Simulation summary

RbBa$_{2}$SbO$_{5}$ [No. 71] was studied in r2SCAN, where its electron mass (along a) equals 0.40 m_e, its electron mass (along c) equals 0.47 m_e and its electron mass (along b) equals 0.63 m_e.